With RPBE, we obtain for the (101) surface of MgPt [P4/mmm] a DFT-RPBE CO adsorption energy of -1.02 eV.